Computed values

Q: What does r²SCAN give for LaNiAuGa2 [P4/nmm]?
A: The CIELAB lightness is 80, the a* is 1, the CIELAB b* is 9 and the chroma (C*ab) is 9.

Task: estimate the r²SCAN result for tetragonal CaAuZnGe2 [I-4m2, tetragonal].
Answer: CIELAB lightness 73, a* 1, CIELAB b* -7 and chroma (C*ab) 7

Q: What does r²SCAN give for Ti3TaIr12 [P4/mmm]?
A: The CIELAB lightness is 82, the a* is 0.00, the CIELAB b* is -4 and the chroma (C*ab) is 4.

Task: estimate the r²SCAN result for cubic BaCaSn4 [F-43m, cubic].
Answer: CIELAB lightness 86, a* 2, CIELAB b* 11 and chroma (C*ab) 11

Task: estimate the r²SCAN result for tetragonal Sc5ZrPt4 [P4/mmm, tetragonal].
Answer: CIELAB lightness 80, a* 1, CIELAB b* 21 and chroma (C*ab) 21

Task: estimate the r²SCAN result for tetragonal PrRu4B4 [I41/acd, tetragonal].
Answer: CIELAB lightness 80, a* 0.00, CIELAB b* 3 and chroma (C*ab) 3

Task: estimate the r2SCAN+rVV10 result for rhombohedral Y8Sb4AsSe3 [R-3m, rhombohedral].
Answer: CIELAB lightness 63, a* 0.00, CIELAB b* -4 and chroma (C*ab) 4

Task: estimate the r²SCAN result for hexagonal SrPdCu [P-6m2, hexagonal].
Answer: CIELAB lightness 74, a* -1, CIELAB b* 2 and chroma (C*ab) 2

Task: estimate the r²SCAN result for hexagonal KCo2In9 [P6/mmm, hexagonal].
Answer: CIELAB lightness 83, a* 1, CIELAB b* -1 and chroma (C*ab) 1

Task: estimate the r²SCAN result for orthorhombic Ti6Nb5Pt [Immm, orthorhombic].
Answer: CIELAB lightness 81, a* 1, CIELAB b* 4 and chroma (C*ab) 4

Task: estimate the r²SCAN result for tetragonal SrPt3P [P4/nmm, tetragonal].
Answer: CIELAB lightness 79, a* -3 and chroma (C*ab) 4

Q: What does r²SCAN give for hexagonal Sc6CuAs2 [P-62m, hexagonal]?
A: The CIELAB lightness is 70, the a* is 3, the CIELAB b* is 8 and the chroma (C*ab) is 9.

Q: What does r²SCAN give for orthorhombic Pd2P [Pnma, orthorhombic]?
A: The CIELAB lightness is 78, the a* is 1, the CIELAB b* is 8 and the chroma (C*ab) is 8.

Q: What does r²SCAN give for tetragonal SrPtIn5 [P4/mmm, tetragonal]?
A: The CIELAB lightness is 86, the a* is 2, the CIELAB b* is 4 and the chroma (C*ab) is 4.

Q: What does r²SCAN give for rhombohedral MgCu4Si2 [R-3m, rhombohedral]?
A: The CIELAB lightness is 77, the a* is -4, the CIELAB b* is -2 and the chroma (C*ab) is 4.

Q: What does r²SCAN give for ScTiRh2 [P4/mmm]?
A: The CIELAB lightness is 72, the a* is 4, the CIELAB b* is 1 and the chroma (C*ab) is 4.

Task: estimate the r²SCAN result for orthorhombic BaAg10In2 [Fmmm, orthorhombic].
Answer: CIELAB lightness 91, a* 0.00, CIELAB b* 4 and chroma (C*ab) 4

Q: What does r²SCAN give for orthorhombic Sr2Cu2Sn3 [Cmcm, orthorhombic]?
A: The CIELAB lightness is 78, the a* is -3, the CIELAB b* is 2 and the chroma (C*ab) is 4.

Q: What does r²SCAN give for Ni3Pd3Ge2Si [P-62m]?
A: The CIELAB lightness is 77, the a* is 0.00, the CIELAB b* is 1 and the chroma (C*ab) is 1.

Task: estimate the r²SCAN result for Fe2Pt [Immm].
Answer: CIELAB lightness 81, a* 0.00, CIELAB b* 3 and chroma (C*ab) 3

Q: What does r²SCAN give for orthorhombic nickel monophosphide [Pbca, orthorhombic]?
A: The CIELAB lightness is 77, the a* is 2, the CIELAB b* is 3 and the chroma (C*ab) is 3.

Q: What does r²SCAN give for tetragonal TbRu2P2 [I4/mmm, tetragonal]?
A: The CIELAB lightness is 73, the a* is 1, the CIELAB b* is 5 and the chroma (C*ab) is 5.

Task: estimate the r2SCAN+rVV10 result for La6As2P3Se [C2/m].
Answer: CIELAB lightness 62, a* 2, CIELAB b* 0.00 and chroma (C*ab) 2

Task: estimate the r²SCAN result for monoclinic FrTl2In [P21/m, monoclinic].
Answer: CIELAB lightness 82, a* -1, CIELAB b* 0.00 and chroma (C*ab) 1

Q: What does r²SCAN give for Ca2RuAuN [P4/mmm]?
A: The CIELAB lightness is 81, the a* is -1, the CIELAB b* is 6 and the chroma (C*ab) is 6.

Q: What does r²SCAN give for Ca2Mg3Pt2 [C2/m]?
A: The CIELAB lightness is 86, the a* is -2, the CIELAB b* is 18 and the chroma (C*ab) is 18.

Q: What does r²SCAN give for hexagonal Sc2Re3Al [P63/mmc, hexagonal]?
A: The CIELAB lightness is 81, the a* is -2, the CIELAB b* is 2 and the chroma (C*ab) is 3.

Task: estimate the r²SCAN result for tetragonal ZrTi4 [I4/m, tetragonal].
Answer: CIELAB lightness 79, a* 1, CIELAB b* 2 and chroma (C*ab) 3

Q: What does r²SCAN give for orthorhombic Y3Ir2Pd [Cmmm, orthorhombic]?
A: The CIELAB lightness is 76, the a* is 6, the CIELAB b* is 14 and the chroma (C*ab) is 15.

Q: What does r²SCAN give for orthorhombic SrCaSn2 [Pmc21, orthorhombic]?
A: The CIELAB lightness is 75, the a* is 0.00, the CIELAB b* is 5 and the chroma (C*ab) is 5.

Task: estimate the r²SCAN result for rhombohedral YSc2Pd4In [R-3m, rhombohedral].
Answer: CIELAB lightness 71, a* 4, CIELAB b* 14 and chroma (C*ab) 15

Task: estimate the r²SCAN result for LaNiIn2 [Cmcm].
Answer: CIELAB lightness 78, a* -1, CIELAB b* 2 and chroma (C*ab) 2